r2SCAN with HSE06 band edges predicts that arsenic incorporated on the phosphorus sublattice (AsP) in LaSi$_{2}$P$_{6}$ (Cmc2$_{1}$) (8b site (0.21, 0.12, 0.04), under growth conditions most favorable to the defect) (remark: further charges may be stable) has a ΔH$_{f}$ (E$_{F}$ = E$_{VBM}$ + E$_{g}$/2) of -0.04 eV. DFT-r2SCAN predicts that Y3RhPd2In3 (P-62m) has a bulk modulus of 98 GPa. DFT-PBEsol predicts that CsKLi$_{2}$Te$_{2}$ (P-3m1) has a lowest ω$_{opt}$(Γ) (< 0 if imaginary) of 46.58 cm⁻¹, an average high-frequency dielectric constant of 4.623, a directionally averaged long-wavelength refractive index of 2.150 and a birefringence (n$_{e}$ − n$_{o}$) of -0.017. SevenNet-0 (machine-learned potential) predicts that Ni$_{6}$GeSi$_{2}$ (P-62m) has a lowest ω$_{opt}$(Γ) (< 0 if imaginary) of 107.4 cm⁻¹. r2SCAN shifted to the HSE06 gap gives LaVSe$_{3}$ (Pnma) a refractive index n (λ → ∞) of 3.46, a high-frequency relative permittivity of 12.0, an index of refraction n for 589 nm light of 3.51, a long-wavelength birefringence of 0.210, a birefringence at 589 nm of 0.391 and a photon energy at which the direct absorption coefficient reaches 1 μm⁻¹ of 0.85 eV. DFT-r2SCAN gives Au₂In₄Pr (Pnma) a hyperbolic bandwidth of 0.00 eV and an average interband contribution to Im(ε) in the 800–2500 nm range of 44. r2SCAN+U predicts that EuGa$_{2}$As$_{2}$O$_{7}$ (R32) has an average europium spin moment with its induced spin polarisation included of 6.99 μB. DFT-r2SCAN predicts that BaPdIO6 (C2) has an electron effective mass m* along a direction tilted 3° from the reciprocal axis a* of 1.9 m_e, an electron m* (∥ b) of 3.3 m_e and a conduction-band effective mass at 3° from the c axis of 20 m_e. DFT-r2SCAN gives Li2PbTeO6 (R3) a splitting of the top two valence bands of 0.02 eV. DFT-HSE06 gives LuScB$_{2}$O$_{6}$ (R-3) ([0001] axis strained by +1%, remaining dimensions unchanged) a calculated energy band gap of 6.54 eV. DFT-HSE06 predicts that (CO2)5(BCl3) (P1) has a calculated minimum direct band gap of 6.62 eV. DFT-r2SCAN predicts that Pd$_{6}$AuAl (P4/mmm) has a Pd 4d orbital occupancy per atom of 9.3, a palladium 4d band centre (filled states only, Fermi level at zero) of -2.59 eV, an Au 5d orbital occupancy per atom of 9.7, a gold 5d band centre (filled states only, Fermi level at zero) of -4.18 eV, an Al 3p orbital occupancy per atom of 2.0 and an aluminum 3p band centre (filled states only, Fermi level at zero) of -3.90 eV. DFT-r2SCAN gives LaNiSb$_{2}$ (P4/nmm) a real relative permittivity (n² − k²) at 633 nm of 1.9 and an imaginary permittivity ε″ at 633 nm of 11. DFT-r2SCAN gives BaLaMgWO$_{5}$N (P1) a shear modulus G of 76 GPa and a Young's modulus (Y) of 190 GPa. N12 predicts that gallium incorporated on the tin sublattice (GaSn) in SnTiO$_{3}$ (P-1) (1/6 substitution) has a calculated gap between the highest occupied and lowest unoccupied levels of 0.000 eV. DFT-r2SCAN gives HfV6Ge6 (P6/mmm) a formation energy of -0.46 eV atom⁻¹. DFT-r2SCAN predicts that ScRhBi (F-43m) has a bulk modulus of 109 GPa. BEEF-vdW gives zinc incorporated on the silicon sublattice (ZnSi) in Ca$_{4}$Al$_{3}$Si (Pmm2) (1/4 substitution) an electronic DOS in a window of about ±0.4 eV centered on the Fermi energy of 0.601 states/eV per atom. DFT-PBEsol predicts that CaMgAg$_{3}$AuIn$_{2}$ (R3m) (R3m-type order, 17% pairs of dissimilar atoms) has an electronic DOS in a window of about ±0.4 eV centered on the Fermi energy of 0.323 states/eV per atom. DFT-r2SCAN gives the neutral phosphorus vacancy (VP) in La$_{6}$Mg$_{23}$P (Fm-3m) (at the P-rich extreme) a formation energy E$_{f}$ of 4.25 eV. DFT-r2SCAN predicts that Cu$_{2}$AsSe$_{4}$ (P-42m) has a plasma frequency of 2.79 eV, a √⟨v_F²⟩ of 2.93 ×10⁵ m/s, a ρ$_{0}$ × λ of 20.0 ×10⁻¹⁶ Ω m², a minimum plasma frequency of 2.75 eV, a max. plasma freq. of 2.87 eV and a ρλ along the most favorable axis of 18.9 ×10⁻¹⁶ Ω m². DFT-r2SCAN gives CaBe2Ge2-type UCo$_{2}$P$_{2}$ a formation energy of -0.89 eV atom⁻¹. r2SCAN+rVV10 predicts that Rb$_{2}$Tl$_{2}$Te$_{2}$S (C2/m) has a wavelength of the reflectance dip of 490 nm and a reflectance at the dip of 20 %. r2SCAN+rVV10 predicts that Ba3Cd2Sb4 (C2/m) has a plasma frequency of 1.13 eV, a √⟨v_F²⟩ of 3.92 ×10⁵ m/s, a ρ$_{0}$ × λ of 162 ×10⁻¹⁶ Ω m², a minimum plasma frequency of 0.31 eV, a max. plasma freq. of 1.44 eV and a ρλ along the most favorable axis of 103 ×10⁻¹⁶ Ω m².